Calculated properties

compound	space group	theory	result
Fe8Co2AlSn	I4/mmm, #139	PET-OMat-S (machine-learned potential)	cell volume (Z = 2) 292.8 Å³
M'-fergusonite HoTaO4	-	HSE	volume of the unit cell (Z = 2) 145.4 Å³; volume per atom 12.12 Å³
β-K2SO4-type Cs2ZnCl4	-	r²SCAN	unit-cell volume (28 atoms) 941.1 Å³
AlB3P2As2	P3m1, #156	GFN1-xTB (tight binding)	unit cell volume (Z = 1) 115.6 Å³; volume per atom 14.46 Å³
Sr2Pb2ErCu3O8	P4/mmm, #123	r²SCAN	unit cell volume (Z = 1) 226.6 Å³
MnNi2ZnN	P4/mmm, #123	r²SCAN	volume of the unit cell 110.2 Å³; number of atoms in the cell 10; volume per atom 11.02 Å³
Li3TbBi2	P-3m1, #164	r²SCAN	unit cell volume (6 atoms) 136.3 Å³
ZnMnTe2	R3m, #160	r²SCAN+rVV10	volume of the unit cell (hexagonal axes) 353.9 Å³; number of atoms in the cell 12; volume per atom 29.49 Å³
Sc2Co4SnGe	P4/nmm, #129	GGA-PBEsol	unit cell volume 215.7 Å³; number of formula units Z 2
Mg3RhGa	Pmmn, #59	r²SCAN	volume of the conventional unit cell 183.0 Å³; number of atoms in the cell 10
LiPtGa2	Fm-3m, #225	LDA	unit cell volume 218.3 Å³; number of formula units Z 4
HfSc3Ir2	Fmm2, #42	GGA-PBEsol	unit cell volume (24 atoms) 468.9 Å³
InB2AlN4	P-4m2, #115	PET-OMat-S (machine-learned potential)	conventional cell volume (8 atoms) 73.39 Å³
MgS2O7	P21, #4	GGA-PBE	unit cell volume 284.8 Å³; number of formula units Z 2
Ga3Al2N3As2	R3m, #160	HSE	volume of the conventional unit cell (hexagonal axes, Z = 3) 454.3 Å³
B6P	R-3m, #166	r²SCAN	unit cell volume (hexagonal axes, Z = 6) 366.2 Å³
TiMoGe4	F222, #22	PET-OMAD-S (machine-learned potential)	volume of the unit cell (24 atoms) 362.9 Å³
YP	F-43m, #216	GGA-PBE	unit cell volume 249.0 Å³; number of formula units Z 4
Pt3Hg	Pm-3m, #221	LDA	conventional cell volume 62.76 Å³; number of atoms in the cell 4
Sc3RuGa2Al3	P-62m, #189	PET-MAD-S 1.6 (machine-learned potential)	unit cell volume 157.1 Å³; number of formula units Z 1
PbO2	C2/m	GGA-PBEsol	volume of the conventional unit cell 265.5 Å³; number of atoms in the cell 18
Cd5SeTe4	R3m, #160	r²SCAN	unit cell volume (hexagonal axes) 1018 Å³; number of atoms in the cell 30
MoAlN2	I41/amd	GGA-PBEsol	conventional cell volume (16 atoms) 147.2 Å³
RbV(SO4)2	P-3, #147	r²SCAN+U	cell volume V 170.6 Å³; number of formula units Z 1; volume per atom 14.22 Å³